1. ScIn(BO3)2 (R-3): r²SCAN unit cell volume (hexagonal axes) 307.5 Å³, number of formula units Z 3, volume per atom 10.25 Å³
2. Sr3Lu2O2F8 (C2/m): r²SCAN unit cell volume 435.9 Å³, number of formula units Z 2, volume per atom 14.53 Å³
3. Eu2ThH8 (Immm): r²SCAN unit cell volume (22 atoms) 249.0 Å³
4. dialuminum triselenide (Cc): HSEsol unit cell volume 490.6 Å³, number of formula units Z 4
5. MnFePt4Ga2 (P4/mmm): r²SCAN unit cell volume 115.5 Å³, number of formula units Z 1
6. WCu (P4/nmm): r²SCAN unit cell volume 54.96 Å³, number of atoms in the cell 4
7. MgCdZn2O4 (Pmm2): GGA-PBEsol unit cell volume 102.5 Å³, number of atoms in the cell 8
8. actinium(III) chloride (P63/m): r2SCAN+rVV10 unit cell volume 228.7 Å³, number of formula units Z 2
9. Mg12Zn2In3Ga (P-6): PET-OMat-S (machine-learned potential) unit cell volume (18 atoms) 385.1 Å³
10. Fe3Pd4 (I4/mmm): r²SCAN unit cell volume 194.3 Å³, number of formula units Z 2
11. NaLiBi2O6 (R3): r²SCAN unit cell volume (hexagonal axes) 374.1 Å³, number of formula units Z 3
12. ZrSi2O6 (C2): PET-OMat-S (machine-learned potential) unit cell volume 295.0 Å³, number of formula units Z 2
13. Sc2GeO5 (C2/c): GGA-PBEsol unit cell volume 1208 Å³, number of formula units Z 12
14. Y6LuGaO (F-43m): MS1 unit cell volume 951.4 Å³, number of formula units Z 4
15. dicobalt nitride (Pbcn): MACE-MPA-0 (machine-learned potential) unit cell volume 107.4 Å³, number of formula units Z 4, volume per atom 8.950 Å³
16. MgPdW2O8 (P42/mmc): r²SCAN unit cell volume 624.5 Å³, number of formula units Z 2
17. Sc5Zr4Zn (P4/mmm): r²SCAN unit cell volume 227.3 Å³, number of formula units Z 1
18. Co3AlFe2 (P-3m1): GGA-PBE unit cell volume (Z = 1) 69.40 Å³
19. diamond-cubic Ge (Fd-3m): PET-OMat-S (machine-learned potential) unit cell volume 191.9 Å³, number of atoms in the cell 8, volume per atom 23.99 Å³
20. CuAu-I-type platinum manganese: MACE-MPA-0 (machine-learned potential) unit cell volume 30.02 Å³, number of formula units Z 1
21. V6CrMo3 (Amm2): GGA-PBEsol unit cell volume 267.6 Å³, number of atoms in the cell 20
22. ScAlWO6 (P-31c): r²SCAN unit cell volume 193.1 Å³, number of atoms in the cell 18
23. Zn2SeS (P-4m2): rSCAN unit cell volume 83.86 Å³, number of formula units Z 1
24. ScAgGe (P-6m2): r²SCAN unit cell volume (6 atoms) 112.5 Å³